LaSr3P3(110) surface (P213), outermost layer P, subsurface SrLaP2 by r²SCAN+rVV10 => surface energy per unit area 1.1 J/m²
Zr2NiAs2 (P63/mmc) by DFT-r2SCAN => temperature coefficient of resistance (TCR) at 300 K 0.36 % per K, resistivity ρ at T = 77 K 7.0 μΩ-cm, electrical resistivity ρ at 300 K of a 8 nm wire oriented along the most favourable of the three axes 90 μΩ-cm, electronic mean free path λ at T = 300 K weighted by contribution to the current 12 nm, Drude momentum relaxation time at 300 K 22 fs, Wiedemann–Franz estimate of κe at T = 300 K 18 W m⁻¹ K⁻¹
ZnMgO2 (R-3m), aluminum dopant on a zinc site, optimal growth conditions for forming the defect by r²SCAN with HSE06 band edges => defect formation energy ΔHD,q (q = +1, EF = EV) -2.65 eV, defect formation energy ΔHD,q (q = 0, EF = EV) 1.80 eV
CoPdNi2 (R3m), -1.2% biaxial strain in the (0001) plane by DFT-r2SCAN => lowest zone-centre optic mode frequency (negative when imaginary) 73.19 cm-1
HgMgS2 (R3m), at 4 GPa by WC => cell volume per atom 23 A^3/atom
RuAs (Pnma) by DFT-r2SCAN => magnetic moment 0.0 μ_B/atom
AlCo2Ti (Fm-3m), in the TiAg2Al lattice by DFT-r2SCAN (remark: doubtful) => near-Fermi-level density of states (DOS, window half-width ≈ 0.2 eV) 1.095 states/eV per atom, mean carrier speed at the Fermi energy 2.461 10⁵ m/s, spin polarisation near the Fermi level -42.92 %, maximum atom-resolved spin moment 1.589 Bohr magnetons
Ir2RhLa6 (C2/c) by DFT-r2SCAN => ħω_p 2.04 eV, RMS Fermi velocity 2.65 ×10⁵ m/s, ρ0λ product 33.9 ×10⁻¹⁶ Ω m², smallest principal plasma frequency 1.91 eV, largest principal value of ωp 2.17 eV, resistivity scaling figure of merit ρλ for the best axis 30.6 ×10⁻¹⁶ Ω m²